Computed values

BaCrSbO6 (#149) | r2SCAN+U | paramagnetic Curie–Weiss temperature: -2.9 K
K3CmO3 (#74) | r2SCAN | Cm–O nearest-neighbor distance: 2.15 Å | first-neighbor distance r(K–O): 2.59 Å
Bi2ScO4Cl (P4/mmm) | r2SCAN | avg. Bader vol. (Bi): 19.5 Å3 | avg. Bader vol. (Sc): 8.7 Å3 | avg. Bader vol. (O): 12.8 Å3 | avg. Bader vol. (Cl): 27.4 Å3
amorphous Hf80Al15Zr5 oxynitride with 27% N | r2SCAN+rVV10 (remark: a learned potential made the glass) | ρ: 8.924 g/cm³ | Young's modulus of elasticity: 159.192 GPa | mean cationic coordination number ⟨CN⟩: 5.907 | average bond length d_avg: 2.094 Å | E_form: -3.070 eV/atom